Calculated properties

1. trigonal SrMg₂As₂(10-11) with a hexagonal NbAu₂(11-20) overlayer: r²SCAN+rVV10 with HSE06 band edges (remark: this method failed a lab check: a barrier's change between two metals on one substrate) Schottky barrier Φ_n 0.688 eV, Schottky barrier Φ_p 1.17 eV
2. TiGe₂(010)/Ge(001), H interstitial at the interface, at a coverage of 1.24 × 10¹⁴ atoms cm⁻²: r2SCAN meta-GGA (remark: another sort of site lies lower; the Fermi level reaches a band edge; an idealized interface; this method failed its lab check) electron Schottky barrier height 0.33 eV, p-type Schottky barrier height 0.02 eV
3. cubic GaAs(110) with a monoclinic Pd₇Se₂(001) overlayer: r²SCAN+rVV10 with HSE06 band edges (remark: this method failed a lab check: a barrier's change between two metals on one substrate) Schottky barrier Φ_n 0.83 eV, Schottky barrier Φ_p 0.47 eV
4. TaSi₂/InGaAs₂(001) Schottky junction: r²SCAN with HSE06 band edges (remark: this method failed a lab check: a barrier's change between two contacts on one III–V crystal; this method failed a lab check: a barrier's change between two nitrides or other such compounds on Si or Ge) Schottky barrier Φ_n -0.105 eV, Schottky barrier Φ_p 0.624 eV
5. ScRh3 on GaN(10-10): r²SCAN with HSE06 band edges (remark: this method failed its lab check) Schottky barrier Φ_n 1.01 eV, Schottky barrier Φ_p 2.14 eV
6. rhombohedral InSe(0001) with a MAX-phase V₂GaC(0001) overlayer: r²SCAN+rVV10 with HSE06 band edges (remark: this method failed a lab check: a barrier's change between two metals on one substrate) Schottky barrier Φ_n 0.63 eV, Schottky barrier Φ_p 0.49 eV
7. perovskite CaSnO₃(100) with a L21 Co₂FeAl(110) overlayer, fit 3: r²SCAN+rVV10 with HSE06 band edges (remark: this method failed a lab check: a barrier's change between two metals on one substrate) Schottky barrier Φ_n 0.316 eV, Schottky barrier Φ_p 3.89 eV
8. TaC(100) contact to 1L PtSe₂: r²SCAN+rVV10 with HSE06 band edges (remark: this method failed a lab check: a barrier's change between two contacts, against spectra) Schottky barrier Φ_n 0.585 eV, Schottky barrier Φ_p 1.156 eV
9. Tl(0001) contact to 1L TiS₃: r²SCAN+rVV10 with HSE06 band edges (remark: this method failed a lab check: a barrier's change between two contacts, against spectra) Schottky barrier Φ_n 0.173 eV, Schottky barrier Φ_p 0.942 eV
10. NbB/diamond(001) Schottky junction: r²SCAN with HSE06 band edges (remark: this method failed its lab check) Schottky barrier Φ_n 4.34 eV, Schottky barrier Φ_p 0.96 eV
11. Pnma Ni2Ge(001) on F-43m BP(110): r²SCAN+rVV10 with HSE06 band edges (remark: this method failed a lab check: a barrier's change between two metals on one substrate) Schottky barrier Φ_n 1.27 eV, Schottky barrier Φ_p 0.685 eV
12. zinc-blende BeTe(110) with a fcc Pt(110) overlayer: r²SCAN+rVV10 with HSE06 band edges (remark: this method failed a lab check: a barrier's change between two metals on one substrate) Schottky barrier Φ_n 1.85 eV, Schottky barrier Φ_p 0.536 eV
13. Fm-3m Cu(111) on F-43m CdSe(111)A, fit 3: r²SCAN+rVV10 with HSE06 band edges (remark: this method failed a lab check: a barrier's change between two metals on one substrate) Schottky barrier Φ_n 0.481 eV, Schottky barrier Φ_p 0.910 eV [measured: Cu on CdSe: Schottky barrier for electrons 0.33 eV (300 K, n-type, highest reported value)]
14. rock-salt MgO(100) with an α2-Ti₃Al(10-10) overlayer: r²SCAN+rVV10 with HSE06 band edges (remark: this method failed a lab check: a barrier's change between two metals on one substrate) Schottky barrier Φ_n 2.06 eV, Schottky barrier Φ_p 4.64 eV
15. HfSi/Si(110) Schottky junction, with Ga segregation: r²SCAN with HSE06 band edges (remark: this method failed its lab check) Schottky barrier Φ_n 0.33 eV, Schottky barrier Φ_p 0.78 eV
16. P63/mmc TiSe(10-10) on I4/mmm Bi2O2Se(112): r²SCAN+rVV10 with HSE06 band edges (remark: this method failed a lab check: a barrier's change between two metals on one substrate) Schottky barrier Φ_n -0.424 eV, Schottky barrier Φ_p 1.37 eV